Computed values

At the GGA-PBEsol level, LiIn (Pm-3m) shows a unit cell volume (2 atoms) of 37.24 Å³. At the GGA-PBEsol level, rhombohedral SrZrPd2As2 (R3m, No. 160) shows a volume of the unit cell (hexagonal axes, 18 atoms) of 385.7 Å³. At the r²SCAN level, rhombohedral NiTcO3 (R-3, No. 148) shows a cell volume (hexagonal axes) of 309.0 Å³ and a number of formula units Z of 6. According to PBE+D3(BJ), TaNb3S4Se4 (P3m1) has a unit cell volume (12 atoms) of 239.5 Å³ and a volume per atom of 19.96 Å³. At the revPBE+D3 level, InTe (P-6m2) shows a cell volume (Z = 4) of 291.5 Å³ and a volume per atom of 36.44 Å³. According to r2SCAN+rVV10, Cu2Al2Si5Se6S4 (C2) has a unit cell volume (Z = 2) of 882.7 Å³. At the r²SCAN level, rhombohedral Li4CdO3 (R-3m, No. 166) shows a conventional cell volume (hexagonal axes) of 223.4 Å³ and a number of formula units Z of 3. At the PET-OMat-S (machine-learned potential) level, tetragonal LiMgPdSn (P4222, No. 93) shows a cell volume V (Z = 4) of 282.1 Å³ and a volume per atom of 17.63 Å³. According to HSE, KICl2 (R-3m) has a conventional cell volume (hexagonal axes) of 407.5 Å³ and a number of formula units Z of 3. According to GGA-PBEsol, ZrVN2 (P4/mmm) has a volume of the unit cell (Z = 1) of 41.46 Å³ and a volume per atom of 10.37 Å³. According to r²SCAN, monoclinic Ba2InTe4 (P21/m, No. 11) has a unit cell volume of 543.7 Å³ and a number of formula units Z of 2. According to GGA-PBEsol, CsCl-type YZn has a unit cell volume of 43.61 Å³ and a number of formula units Z of 1. According to r²SCAN, trigonal Ga3AsN2 (P3m1, No. 156) has a unit cell volume (6 atoms) of 88.25 Å³. According to GGA-PBE, monoclinic TaNbO5 (Pm, No. 6) has a unit cell volume of 98.72 Å³, a number of formula units Z of 1 and a volume per atom of 14.10 Å³. According to GGA-PBEsol, cubic CrSbSe (P213, No. 198) has a unit cell volume of 248.1 Å³, a number of formula units Z of 4 and a volume per atom of 20.67 Å³. According to r2SCANh, Lu2MgTaO5N (P21) has a volume of the conventional unit cell of 230.4 Å³ and a number of atoms in the cell of 20.